DFT results

[r2SCAN+SOC] ZnBeSe2 (I-42d), hole transport: peak thermoelectric power factor per relaxation time at 600 K for a thermopower magnitude of 100 μV/K or more = 26 ×10¹⁰ W/(m K² s)